Simulation summary

U4V2O13(SeO4)4 in #2; r2SCAN+D4; cell volume V (Z = 2) 1196 Å³
Hf3InN4 in #221; GGA-PBEsol; cell volume (Z = 1) 94.51 Å³; volume per atom 11.81 Å³
NpPtBi in #216; r²SCAN; unit cell volume (Z = 4) 315.6 Å³; volume per atom 26.30 Å³
1T-NbTe2 in #164; r2SCAN+rVV10; volume of the conventional unit cell 81.57 Å³; number of formula units Z 1
Sr2ZnAlIn2 in #1; DFT-LDA; cell volume (6 atoms) 149.7 Å³
CaPt2Ga4 in #62; r²SCAN; conventional cell volume 490.0 Å³; number of formula units Z 4
MgY3Ga2 in #123; HSE; unit cell volume (Z = 1) 144.9 Å³
GeSe3 in P21/m; DFT-LDA; cell volume V (8 atoms) 185.3 Å³
CaCo2P2 in #139; r²SCAN; unit cell volume (10 atoms) 140.5 Å³
WAs in I41md; r²SCAN; unit cell volume (Z = 4) 130.0 Å³; volume per atom 16.25 Å³
YSc2Al2N5 in Immm; SevenNet-l3i5+D3(BJ) (machine-learned potential); volume of the unit cell (Z = 2) 219.7 Å³
wurtzite MgS in P63mc; r2SCAN+rVV10; conventional cell volume (Z = 2) 90.04 Å³
In3GaPAs3 in #156; DFT-LDA; conventional cell volume 203.5 Å³; number of formula units Z 1
B2 LiMg in #221; GGA-PBEsol; unit cell volume (2 atoms) 39.62 Å³
SrAc2Si2O8 in R-3m; r2SCAN+rVV10; cell volume V (hexagonal axes) 525.3 Å³; number of formula units Z 3
TlSbS2 in #15; HSE06+D3; cell volume (Z = 4) 416.2 Å³
BaPbHf2O6 in #25; SevenNet-0 (machine-learned potential); cell volume V 147.3 Å³; number of atoms in the cell 10
Al5NP2As2 in #160; GFN1-xTB (tight binding); cell volume V (hexagonal axes, Z = 3) 591.5 Å³; volume per atom 19.71 Å³
WZ AlAs; r²SCAN; volume of the conventional unit cell (4 atoms) 91.55 Å³
YbPtSb in F-43m; LAK; cell volume (12 atoms) 293.9 Å³; volume per atom 24.49 Å³
SrIrCoB2 in I-4m2; r2SCAN+rVV10; conventional cell volume 149.0 Å³; number of atoms in the cell 10; volume per atom 14.90 Å³
LaPt4CuAlGa in #10; PET-OMat-S (machine-learned potential); conventional cell volume 283.7 Å³; number of formula units Z 2
Ca2AuN in #166; r2SCANh; cell volume (hexagonal axes, 12 atoms) 242.2 Å³; volume per atom 20.18 Å³
NaScSeTe in #160; HSE; unit-cell volume (hexagonal axes, Z = 3) 310.3 Å³